First-principles data

formula  space group  system  method  bulk modulus B0 [GPa]
Ti4MoIr3  I4/mmm, tetragonal  lattice fixed to that of Hf4MoIr3  r²SCAN  109
Ba3CaMg4  P4/mmm, tetragonal  -  r²SCAN  18
SrPd2As2  I4/mmm, tetragonal  -  PBEsol  93
Y2NiPdC  P4/mmm, tetragonal  -  r²SCAN  119